First-principles data

| Compound | Symmetry | Method | Result |
|---|---|---|---|
| Zr2TaPt | P4/mmm, tetragonal | r2SCAN meta-GGA | mean Bader charge (Zr) 1.24 e; mean Bader charge (Ta) -0.74 e; mean Bader charge (Pt) -1.73 e |
| Sc2IrPdGa4 | Amm2, orthorhombic | r2SCAN meta-GGA | interband ε2 (3 eV) 13; interband ε2 (5 eV) 9.1 |